Calculated properties

With PBEsol+DMFT at 600 K, we obtain for MnV2O4 (I41/a) (double counting: following, kelvin: 600) a proportion of states on the magnetic ions at the poorer edge of the DMFT band gap, defined as 0 if the gap is absent or set by a broad band of 85 %. With PBEsol+DMFT at 600 K, we obtain for SrLaNi2O4 (I4/mmm) (double counting: following, kelvin: 600) a proportion of states on the magnetic ions at the poorer edge of the DMFT band gap, defined as 0 if the gap is absent or set by a broad band of 0.0 %. With PBEsol+DMFT at 600 K, we obtain for inverse spinel Mn2NiO4 (Imma, No. 74) (double counting: following, kelvin: 600) a proportion of states on the magnetic ions at the poorer edge of the DMFT band gap, defined as 0 if the gap is absent or set by a broad band of 37 %. Calculations on Rb3Ru2O8 (R-3m) (double counting: following, kelvin: 600) with PBEsol+DMFT at 600 K yield a proportion of states on the magnetic ions at the poorer edge of the DMFT band gap, defined as 0 if the gap is absent or set by a broad band of 0.0 %. Calculations on Fe4Zr3Ge4 (Immm, No. 71) (double counting: fixed, kelvin: 300) with PBEsol+DMFT at 300 K with a fixed double counting yield a proportion of states on the magnetic ions at the poorer edge of the DMFT band gap, defined as 0 if the gap is absent or set by a broad band of 0.0 %. Calculations on Co2SiO4 (I-42d) (double counting: following, kelvin: 600) with PBEsol+DMFT at 600 K yield a proportion of states on the magnetic ions at the poorer edge of the DMFT band gap, defined as 0 if the gap is absent or set by a broad band of 0.0 %. With PBEsol+DMFT at 600 K, we obtain for FeN (F-43m) (double counting: following, kelvin: 600) a proportion of states on the magnetic ions at the poorer edge of the DMFT band gap, defined as 0 if the gap is absent or set by a broad band of 58 %. With PBEsol+DMFT at 600 K, we obtain for RuAlO4 (I41md, No. 109) (double counting: following, kelvin: 600) a proportion of states on the magnetic ions at the poorer edge of the DMFT band gap, defined as 0 if the gap is absent or set by a broad band of 51 %. Calculations on Pt2CoS4 (Fd-3m, No. 227) (double counting: fixed, kelvin: 600) with PBEsol+DMFT at 600 K with a fixed double counting yield a proportion of states on the magnetic ions at the poorer edge of the DMFT band gap, defined as 0 if the gap is absent or set by a broad band of 0.0 %. With PBEsol+DMFT at 600 K, we obtain for Rh2CoO4 (Fd-3m, No. 227) a proportion of states on the magnetic ions at the poorer edge of the DMFT band gap, defined as 0 if the gap is absent or set by a broad band of 8 % and an average long-lived magnetic moment of the Co atoms from DMFT of 2.9 μB. Calculations on VMgLa2O6 (P21/c, No. 14) (double counting: following, kelvin: 1200) with PBEsol+DMFT at 1200 K yield a proportion of states on the magnetic ions at the poorer edge of the DMFT band gap, defined as 0 if the gap is absent or set by a broad band of 78 %. With PBEsol+DMFT at 600 K with a fixed double counting, we obtain for Ti3Se4 (P63/m, No. 176) a proportion of states on the magnetic ions at the poorer edge of the DMFT band gap, defined as 0 if the gap is absent or set by a broad band of 0.0 %. With PBEsol+DMFT at 600 K, we obtain for LiMnTiO4 (C2/c) a proportion of states on the magnetic ions at the poorer edge of the DMFT band gap, defined as 0 if the gap is absent or set by a broad band of 16 % and an average long-lived magnetic moment of the Mn atoms from DMFT of 3.9 μB. With PBEsol+DMFT at 600 K with a fixed double counting, we obtain for YMnNi (Imma) (double counting: fixed, kelvin: 600) a proportion of states on the magnetic ions at the poorer edge of the DMFT band gap, defined as 0 if the gap is absent or set by a broad band of 0.0 %. Calculations on Fe5B (Cmcm, No. 63) (double counting: fixed, kelvin: 600) with PBEsol+DMFT at 600 K with a fixed double counting yield a proportion of states on the magnetic ions at the poorer edge of the DMFT band gap, defined as 0 if the gap is absent or set by a broad band of 0.0 %. Calculations on Ir2Fe2H (I4/mmm, No. 139) (double counting: fixed, kelvin: 600) with PBEsol+DMFT at 600 K with a fixed double counting yield a proportion of states on the magnetic ions at the poorer edge of the DMFT band gap, defined as 0 if the gap is absent or set by a broad band of 0.0 %.